Calculated properties

According to r2SCAN, the neutral Ba vacancy (VBa) in double perovskite Ba2MgMoO6 (in the barium-rich limit) has a defect formation energy of 9.83 eV. At the LDA level, Ta2VSnSe8 in P3m1, trigonal (uniaxial [11-20] strain of -1%) shows a magnetic moment per atom of 0.09 μ_B/atom.